ordered Si0.5Ge0.5 (R-3m, rhombohedral) was studied in PBE, where its cell volume V (hexagonal axes, 12 atoms) equals 265.2 Å³.

Within MACE-MPA-0 (machine-learned potential), Li3Cd (Fm-3m, cubic) is found to have a unit cell volume (16 atoms) of 298.6 Å³.

zinc-blende aluminum nitride was studied in SCAN, where its unit cell volume equals 83.11 Å³ and its number of atoms in the cell equals 8.

Within rVV10, NiNb2Se6 (C2/m, monoclinic) is found to have a unit cell volume of 404.5 Å³ and a number of atoms in the cell of 18.

Tl4Nd3TmS8 (R-3m, rhombohedral) was studied in r2SCAN+rVV10, where its unit-cell volume (hexagonal axes, 48 atoms) equals 1294 Å³.

Within PET-MAD-S 1.6 (machine-learned potential), PbHgSn2Se4 (C2/m, monoclinic) is found to have a cell volume V of 434.1 Å³ and a number of formula units Z of 2.

Within HSE12s+SOC, LiCu2Si (Fm-3m, cubic) is found to have a unit cell volume (Z = 4) of 192.6 Å³ and a volume per atom of 12.04 Å³.

Au2Ag3 (Immm, orthorhombic) was studied in MACE-MPA-0 (machine-learned potential), where its volume of the conventional unit cell equals 179.8 Å³ and its number of atoms in the cell equals 10.